Computed values

At the Slack's formula on r2SCAN's elastic constants level, rhombohedral ordered Mg0.8Cd0.2S in R-3m shows a lattice thermal conductivity estimated with the Slack equation at 300 K of 13.1 W m-1 K-1.